Computed values

Calculations on Y3ZrCo6Al2 (R3m) with DFT-PBEsol yield a longitudinal wave speed c_L in a polycrystal of 5.246 km/s, a shear sound speed (polycrystalline) of 2.660 km/s and a Debye temperature from elastic constants of 359.9 K. Calculations on SmOBr (samarium oxybromide) (P4/nmm) with hybrid DFT (HSE06) (remark: 4f levels left out) yield a calculated electronic band gap of 5.59 eV. Calculations on Al3RhGa2 (Immm) with r2SCAN+rVV10 yield an E_f of -0.28 eV per atom. With r2SCAN+U+rVV10, we obtain for V2WBr12 (C2/m) an E_f of -0.75 eV per atom. Calculations on titanite (calcium titanium silicate) (C2/c) with DFT (r2SCAN) yield an RMS atomic displacement (Si, a axis, 298 K) of 0.058 Å, a Si rms displacement from equilibrium along b, ⟨u_b²⟩^(1/2), at 298 K of 0.057 Å, an rms vibrational amplitude of silicon in the c direction at 298 K of 0.065 Å, an RMS atomic displacement (O, a axis, 298 K) of 0.081 Å, an O rms displacement from equilibrium along b, ⟨u_b²⟩^(1/2), at 298 K of 0.075 Å and an rms vibrational amplitude of oxygen in the c direction at 298 K of 0.084 Å. With r2SCAN + spin-orbit coupling, we obtain for free carriers (electrons) in orthorhombic bismuth(III) selenide (Pnma) (remark: The undoped crystal's own electrons and holes change the coefficient by 10 μV/K or more up to 10¹⁹ per cm³ at 900 K, and the second set's often at heavier doping and lower temperature too. Those values hang on the gap, and on giving electrons and holes the same relaxation time. r2SCAN usually makes a gap too narrow. HSE06 gives these bands a gap of 0.99 eV) a Seebeck coefficient at 300 K and a carrier concentration of 1e+18 cm⁻³ of -492 μV/K, a Seebeck coefficient at 300 K and a carrier concentration of 1e+19 cm⁻³ of -295 μV/K, a Seebeck coefficient at 300 K and a carrier concentration of 1e+20 cm⁻³ of -116 μV/K and a Seebeck coefficient at 300 K and a carrier concentration of 1e+21 cm⁻³ of -34 μV/K. With r2SCAN+rVV10 with HSE06 band edges, we obtain for I-4 Ni3P(100) on F-43m InP(110) (remark: this method failed a lab check: a barrier's change between two metals on one substrate) an electron barrier height of 0.46 eV and a hole barrier height of 0.92 eV. With r2SCAN+U, we obtain for MgCoCrO4 (Imma) a magnetic moment per atom of 0.00 μB per atom. With DFT (r2SCAN), we obtain for Gd4MgRh (F-43m) an avg. Bader charge (Gd) of 0.73 e and an avg. Bader charge (Rh) of -2.28 e. Calculations on CsKPdH6 (F-43m) with HSE06+BSE yield an excitation energy of the lowest-lying bright excitonic state of 3.599 eV and a refractive index at λ = 589 nm from the Bethe–Salpeter equation of 1.977. With DFT (r2SCAN), we obtain for a randomly substituted solid solution of SrGaAl3O7 (C2/c) a mean nearest-neighbour Ga–O distance of 1.84 Å and a mean nearest-neighbour Al–O distance of 1.76 Å. With hybrid DFT (HSE06), we obtain for a randomly substituted solid solution of In0.031B0.969P (F-43m) a calculated E_gap with SO coupling of 1.88 eV and a calculated band gap bowing parameter of 2.90 eV. Calculations on Tb3PSe2 (Immm) with DFT (r2SCAN) yield a minimum ħω_p over polarizations of 3.69 eV, a plasma frequency anisotropy ω_p,mid/ω_p,max along the principal axes of 0.91, an integrated solar absorptance A_sol of an optically flat surface of 48 %, a luminous transmittance in daylight (200 nm film) of 4 %, a LSPR quality factor −ε′/ε″ (λ = 555 nm) of 0.00 and a reflectance R at λ = 555 nm of 10 %. With r2SCAN+rVV10, we obtain for C16H8N4 (P2_1/c) an average volume of carbon atoms by Bader partitioning of 9.6 Å^3, an average volume of hydrogen atoms by Bader partitioning of 7.1 Å^3 and an average volume of nitrogen atoms by Bader partitioning of 16.5 Å^3. Calculations on AgClO4·H2O (Pbca) with r2SCAN+rVV10 shifted to the HSE06 gap yield a n_a(589 nm) of 1.67, a n_b(589 nm) of 1.69 and a refractive index n_c at 589 nm of 1.69. Calculations on Ba2Lu2O5 (Ima2) with hybrid DFT (HSE06) yield a calculated E_g^dir of 3.80 eV, a calculated E_gap with SO coupling of 3.75 eV and a calculated min. direct gap (incl. SOC) of 3.75 eV.